First-principles data

We ran AM05 on Ag2BrCl in Cmmm (remark: doubtful: it includes the strain energy of another functional's geometry) and found that its mixing energy relative to AgCl and AgBr in the P42/mnm structure is 0.538 meV/atom.